r2SCAN gives monoclinic Y3Zn2In4 (C2/m) an interband contribution to ε_2 at 3 eV of 15 and an interband contribution to ε_2 at 5 eV of 7.2.
Experimentally, unstrained V2O5 (Pmmn) has an electronic permittivity of 4 and a refractive index of 2.42. PBEsol predicts that shcherbinaite (divanadium pentoxide) (-1% biaxial strain in the (001) plane) has a minimum optical phonon frequency ω_min at the Γ point (imaginary modes negative) of 63.25 1/cm, a mean electronic dielectric constant ε_∞ of 5.284 and a n_∞ (orientational average) of 2.299.
r2SCAN gives tetragonal CoSn2 (cobalt distannide) (I4/mcm) an E_form of 0.12 eV/atom.
r2SCAN gives Ba2Rh3IrO12 (R3m) an E_form of -1.31 eV/atom.
r2SCAN predicts that hexagonal Zr3Fe3CuGe2 (P-62m) has a net spin moment of 0.81 μB per atom.
r2SCAN gives NaSmP4O12 (P21/c) an elastic modulus c11 of 125 GPa, an elastic modulus c12 of 27.0 GPa, an elastic modulus c13 of 33.2 GPa, an elastic modulus c22 of 107 GPa, an elastic modulus c23 of 10.5 GPa and an elastic modulus c33 of 108 GPa.
HSE06 with r2SCAN's spin-orbit shift gives a vertical gallium selenide/bismuth triiodide heterostructure of monolayers a theoretical bandgap of BiI3 of 2.164 eV and a theoretical bandgap of GaSe of 2.983 eV.
r2SCAN+rVV10 predicts that the I4/m Ti5Se4 (100)/F-43m VFeSb (110) interface has a minimum distance across the interface d_min of 2.32 Å and a potential step due to the interface dipole of -0.71 eV.